Task: estimate the DFT-r2SCAN result for CaMnCuAs2 in I-4m2.
Answer: plasma frequency 3.51 eV, rms Fermi velocity 6.61 ×10⁵ m/s, resistivity times mean free path 27.1 ×10⁻¹⁶ Ω m², lowest plasma frequency 3.48 eV, highest plasma frequency 3.56 eV and resistivity times mean free path along best axis 27.0 ×10⁻¹⁶ Ω m²

Task: estimate the DFT-PBEsol result for Sb₂Ga₂PAs₃ in Pmm2.
Answer: volume 26.5 Å³ per atom